First-principles data

| Formula | Symmetry | Functional | B_0 [GPa] |
|---|---|---|---|
| GdReB4 | Pbam | DFT (r2SCAN) | 234 |